Calculated properties

Al<sub>3</sub>H<sub>7</sub>S (#156) by r²SCAN+rVV10 -> unit cell volume 145.2 Å³, number of atoms in the cell 11, volume per atom 13.20 Å³
orthorhombic BaSi2 (Pnma) by DFT (r2SCAN) -> cell volume (Z = 8) 707.5 Å³, volume per atom 29.48 Å³
FeTaO<sub>4</sub> (#65) by PET-OMat-S (machine-learned potential) (remark: not the ground state) -> volume of the conventional unit cell 138.1 Å³, number of formula units Z 2
Ta<sub>2</sub>V<sub>3</sub>W (#166) by DFT (r2SCAN) -> unit cell volume (hexagonal axes, Z = 3) 278.8 Å³
SrPd<sub>2</sub>P<sub>2</sub> (#139) by PET-OMAD-S (machine-learned potential) -> cell volume 171.5 Å³, number of atoms in the cell 10, volume per atom 17.15 Å³
Ba<sub>2</sub>Gd<sub>5</sub>Te<sub>7</sub> (#139) by DFT (r2SCAN) -> unit-cell volume 945.3 Å³, number of atoms in the cell 28
B2 ScAl by DFT-PBEsol -> unit-cell volume (2 atoms) 37.49 Å³
hcp Zn (P63/mmc) by revPBE -> unit cell volume (2 atoms) 28.31 Å³
C10H6Te2 (P-1) by rVV10 -> volume of the conventional unit cell (36 atoms) 453.8 Å³
Rh4IrAl5 (P4/mmm) by DFT-PBEsol -> conventional cell volume (10 atoms) 131.7 Å³
YAg<sub>5</sub>As (#123) by DFT (r2SCAN) -> cell volume 143.5 Å³, number of atoms in the cell 7
Mg<sub>4</sub>Tl<sub>3</sub>Ag (#229) by PET-OMAD-S (machine-learned potential) -> unit cell volume 351.5 Å³, number of formula units Z 2
SnGeSi<sub>6</sub> (#156) by GFN1-xTB (tight binding) -> unit cell volume 186.4 Å³, number of formula units Z 1, volume per atom 23.30 Å³
YFe<sub>2</sub> (#227) by DFT-PBEsol -> cell volume (24 atoms) 360.8 Å³
TiZrPtS6 (P3m1) by rev-vdW-DF2 -> unit-cell volume (Z = 1) 179.8 Å³
ScNb2B6 (P6/mmm) by DFT-PBEsol -> cell volume V 83.34 Å³, number of atoms in the cell 9
Au<sub>3</sub>GaAl<sub>8</sub> (#221) by DFT (r2SCAN) -> unit cell volume (12 atoms) 216.7 Å³
MgFe5O9 (P-1) by r²SCAN+U -> unit cell volume (Z = 2) 303.0 Å³
Bi<sub>3</sub>S<sub>3</sub>Te<sub>2</sub> (#139) by HSE06+D3(BJ) -> unit-cell volume (32 atoms) 805.7 Å³
Li<sub>2</sub>GeTe<sub>3</sub> (#44) by r²SCAN+rVV10 -> unit cell volume (12 atoms) 356.8 Å³
NaCl-type RbH by PET-OMAD-S (machine-learned potential) -> conventional cell volume (8 atoms) 208.9 Å³
CsHgIn<sub>6</sub> (#123) by DFT (r2SCAN) -> cell volume V 244.9 Å³, number of formula units Z 1, volume per atom 30.61 Å³
Ba2Sn3O8 (C2/m) by DFT (r2SCAN) -> volume of the unit cell (26 atoms) 421.7 Å³
ZnInNO (Pmc21) by hybrid DFT (HSE06) -> volume of the unit cell (8 atoms) 109.7 Å³, volume per atom 13.71 Å³
FeCoNi<sub>4</sub> (#25) by PET-OMat-S (machine-learned potential) -> unit cell volume (6 atoms) 65.59 Å³
cubic WO<sub>3</sub> by DFT-PBE -> unit cell volume 55.20 Å³, number of atoms in the cell 4
tau-Ti<sub>3</sub>Ni<sub>20</sub>B<sub>6</sub> by DFT-PBE -> unit cell volume 1161 Å³, number of formula units Z 4
Ag<sub>2</sub>TiBr<sub>6</sub> (#12) by rev-vdW-DF2 -> unit cell volume (Z = 2) 496.6 Å³
BaAg<sub>4</sub>Sb<sub>2</sub> (#136) by DFT (r2SCAN) -> conventional cell volume 340.3 Å³, number of atoms in the cell 14, volume per atom 24.31 Å³
Cs<sub>3</sub>TeO<sub>4</sub>Cl (#215) by DFT (r2SCAN) -> volume of the conventional unit cell 273.2 Å³, number of formula units Z 1
La<sub>4</sub>In<sub>5</sub>Te<sub>13</sub> (#55) by r²SCAN+D4 -> volume of the unit cell 1467 Å³, number of atoms in the cell 44
Ta4W3 (I4/mmm) by hybrid DFT (HSE06) -> conventional cell volume 237.2 Å³, number of formula units Z 2